| compound | symmetry | functional | result |
|---|---|---|---|
| RbYHgO3 | P2_1/m | DFT (r2SCAN) | energy above hull (E_hull) 23 meV per atom; E_coh per atom 4.46 eV atom⁻¹; D_calc 6.03 g cm⁻³; ΔEf with SOC -2.157 eV atom⁻¹ |
| LaCeF6 | Amm2 | r2SCAN+U | energy above hull (E_hull) 20 meV per atom; D_calc 6.01 g cm⁻³ |
| SrMnSn | P4/nmm | DFT (r2SCAN) | energy above hull (E_hull) 0.0 meV per atom; E_coh per atom 3.30 eV atom⁻¹; D_calc 5.15 g cm⁻³; ΔEf with SOC -0.544 eV atom⁻¹ |
| Na2LiHgF6 | P1 | DFT (r2SCAN) | energy above hull (E_hull) 64 meV per atom; E_coh per atom 3.25 eV atom⁻¹; D_calc 4.68 g cm⁻³; ΔEf with SOC -2.309 eV atom⁻¹ |